Simulation summary

## Cs2PdI3Br (#38)
HSE06 results
theoretical least direct gap: 2.25 eV
theoretical band gap with spin-orbit coupling: 1.85 eV
theoretical least direct gap with spin-orbit coupling: 2.07 eV

## SrRuSi2 (#11)
r2SCAN results
states at the Fermi level: 0.38 per eV per atom

## SrCaLa2In4 (#166)
r2SCAN results
formation energy: -0.6 eV/atom

## Cs2SrThSe4 (#10)
r2SCAN+rVV10 results
formation energy: -2.0 eV/atom

## LaRuBN (#129), (001) face, N-terminated, with La beneath
r2SCAN results
surface energy: 0.9 J/m2

## ThO2 (110) covered by Lu2Ti2O7 (110)
r2SCAN+rVV10 with HSE06 band edges results
valence offset (film less substrate): -0.127 eV
conduction offset (film less substrate): -1.89 eV

## Ba3YU2O9 (#8)
r2SCAN+U results
field gradient Vzz (Y): -1.92 ×10²¹ V/m²
field gradient's asymmetry (Y): 0.71

## Cs3VCl6 (P21/c)
r2SCAN+U+rVV10 shifted to the HSE06 gap results
onset of direct absorption at 1 per μm: 3.23 eV
theoretical onset above band gap: 0.09 eV
onset of direct absorption at 10 per μm: 4.48 eV
direct absorption at 589 nm: 0.00 per μm
efficiency of an ideal solar cell 0.5 μm thick by direct absorption: 0.4 %

## C24H22O4 (#2)
r2SCAN+rVV10 results
mean Bader charge (C): 0.14 e
mean Bader charge (H): 0.06 e
mean Bader charge (O): -1.18 e

## RaIrNiSe6 (#149), cell parameters taken from RaIrPtSe6
r2SCAN results
mean distance to the nearest neighbour: 2.514 Å
mean distance from the Ni site to its 6 nearest neighbours: 2.378 Å

## C12H16Cl4CuN2 (C2/c)
r2SCAN+rVV10 results
theoretical least direct gap: 1.16 eV

## ZrTi2In4 (#139)
r2SCAN results
mean Bader basin volume (Zr): 18.8 Å³
mean Bader basin volume (Ti): 13.3 Å³
mean Bader basin volume (In): 25.1 Å³

## ScCo5Ga7 (#44)
r2SCAN results
resistivity times mean free path along worst axis: 29.4 ×10⁻¹⁶ Ω m²
spin polarisation of current: 40 %

## GeBiTe3 (P21/m)
r2SCAN results
remark: doubtful: it includes the strain energy of another functional's geometry
formation energy: -0.1 eV/atom

## magnesium silver antimonide (MgAgSb) (#120), (100) face
r2SCAN results
remark: may be polar
surface energy: 0.6 J/m2

## TiPdGe (#189)
r2SCAN results
remark: without LO-TO splitting
highest zone-center phonon: 260 cm-1

## Ti (0001)/NiO (100)
r2SCAN+rVV10 with HSE06 band edges results
remark: this method failed a lab check: a barrier's change between two metals on one substrate
electron barrier: 1.96 eV
hole barrier: 2.66 eV

## Y3Zr4 (#176)
r2SCAN results
unscreened plasma energy of free electrons: 2.29 eV
least unscreened plasma energy over polarisations: 2.06 eV
lowest plasmon: 14.22 eV
plasmonic quality −ε1/ε2 at 633 nm: 0.17
sunlight absorbed by an opaque piece: 40 %
daylight through a 10 nm film: 21 %

## I4/mmm ZrH2(101) on I4/mmm Nd2O2Te(101)
r2SCAN+rVV10 results
remark: this method failed a lab check: work of separation
work of separation: 0.84 J/m²

## YRh2B (#63)
r2SCAN results
absorption of a small sphere in water (400 to 700 nm): 15 μm²/μm³
absorption of a small sphere in water (700 to 1350 nm): 4.2 μm²/μm³

## K3ErSb2O6 (#164)
r2SCAN results
field gradient Vzz (Sb): -31.7 ×10²¹ V/m²
field gradient's asymmetry (Sb): 0.00
quadrupole coupling size (Sb): 417 MHz
highest NQR line (Sb): 125 MHz
field gradient Vzz (O): 7.59 ×10²¹ V/m²
field gradient's asymmetry (O): 0.17

## C12H8N2O4S3 (P-1)
r2SCAN+rVV10 results
nearest neighbours (C–H): 1.08 Å
nearest neighbours (O–N): 1.23 Å
nearest neighbours (C–C): 1.38 Å
nearest neighbours (C–S): 1.77 Å
nearest neighbours (S–S): 2.07 Å

## NbMoO4 (#119), (100) face, film 4.0 angstroms in thickness
HSE12s+SOC results
density of states within about 0.2 eV of the Fermi level: 0.304 states/eV per atom

## rhombohedral tricalcium silicate
r2SCAN+rVV10 results
formation energy: -3.3 eV/atom
experiment: formation enthalpy -700.6 kcal/mol (hatrurite)

## C3H8NNaO6S (#14)
r2SCAN+rVV10 results
energy above hull: 89 meV/atom
cohesive energy: 4.32 eV/atom
density: 1.93 g/cm³

## InAsSe3S (#1)
r2SCAN+rVV10 results
distance to the next valence band: 0.27 eV

## Sr8Mg2Ag (#12)
r2SCAN results
elastic constant (C11): 23.5 GPa
elastic constant (C12): 10.2 GPa
elastic constant (C13): 12.4 GPa
elastic constant (C22): 28.0 GPa
elastic constant (C23): 10.4 GPa
elastic constant (C33): 26.5 GPa

## SrPd4Si4 (#87), (101) face, film 8.0 angstroms in thickness
HISS results
remark: doubtful: it includes the strain energy of another functional's geometry
surface energy: 1.4 J/m2

## AgAsS2O8 (R-3)
r2SCAN results
energy above hull: 73 meV/atom
cohesive energy: 3.97 eV/atom
density: 4.24 g/cm³

## Nb (100)/1L-BiOBr junction
r2SCAN+rVV10 results
remark: the sheet didn't stay whole
unrelaxed work of separation: 0.971 J/m²
spacing: 2.45 Å
work function of the contact: 3.723 eV
change of vacuum level on adding the sheet: 0.398 eV

## a-In0.67Zn0.18Sn0.15Ox
r2SCAN with HSE06's shift results
remark: a learned potential made the glass
refractive index at 633 nm: 2.124

## SiGe (#95), +1.2% uniaxial strain parallel to [001]
PBEsol on HSE06 bands with spin–orbit coupling results
remark: doubtful
electron mobility at 300 K (mean over directions): 464.1 cm²/(V s)
electron mobility at 300 K (along the stress): 723.8 cm²/(V s)
electron mobility at 300 K (across the stress, on average): 334.2 cm²/(V s)
hole mobility at 300 K (mean over directions): 1457 cm²/(V s)
hole mobility at 300 K (along the stress): 1294 cm²/(V s)
hole mobility at 300 K (across the stress, on average): 1539 cm²/(V s)